GaP:Zn ([Zn] = 1×10¹³ cm⁻³, ε = +0.5%) / VASP (PBEsol) / binding energy: 50.3 meV / r_rms: 2.28 nm / freeze-out temperature: 56.6 K